Computed values

[r²SCAN] Ti4Nb2Zn3C3 in C2/c: electric field gradient (EFG) Vzz at niobium nuclei = 10.1 ×10²¹ V/m², ηQ(Nb) = 0.03, magnitude of CQ(Nb) = 78.1 MHz, highest NQR transition frequency for Nb = 13.0 MHz
[r²SCAN] Ti3MnC2As2 in P3m1, #156: electric field gradient (EFG) Vzz at manganese nuclei = 0.17 ×10²¹ V/m², ηQ(Mn) = 0.00, magnitude of CQ(Mn) = 1.33 MHz, highest NQR transition frequency for Mn = 0.399 MHz
[r²SCAN+U+rVV10] Sr3LaBi4Cu2O12 in P1, #1: electric field gradient (EFG) Vzz at lanthanum nuclei = -9.13 ×10²¹ V/m², ηQ(La) = 0.22, magnitude of CQ(La) = 45.5 MHz, highest NQR transition frequency for La = 9.70 MHz
[r²SCAN] La2Sc2Ge2H in I4/mmm, #139: electric field gradient (EFG) Vzz at hydrogen nuclei = -0.51 ×10²¹ V/m², ηQ(H) = 0.00, magnitude of CQ(H) = 0.035 MHz, highest NQR transition frequency for H = 0.026 MHz
[r²SCAN] PbCr3S5 in C2/m, #12: electric field gradient (EFG) Vzz at lead nuclei = -63.2 ×10²¹ V/m², ηQ(Pb) = 0.31
[r²SCAN+rVV10] CdSn2F6 in P-1, #2: electric field gradient (EFG) Vzz at cadmium nuclei = 3.02 ×10²¹ V/m², ηQ(Cd) = 0.19
[r²SCAN] Y4GeAsS2 in P2/m, #10: electric field gradient (EFG) Vzz at germanium nuclei = 0.87 ×10²¹ V/m², ηQ(Ge) = 0.06, magnitude of CQ(Ge) = 4.14 MHz, highest NQR transition frequency for Ge = 0.690 MHz, electric field gradient (EFG) Vzz at arsenic nuclei = 2.08 ×10²¹ V/m², ηQ(As) = 0.42
[r²SCAN+rVV10] Na3CdIn3Br8 in R-3m, #166: electric field gradient (EFG) Vzz at indium nuclei = -2.77 ×10²¹ V/m², ηQ(In) = 0.40, magnitude of CQ(In) = 51.7 MHz, highest NQR transition frequency for In = 8.50 MHz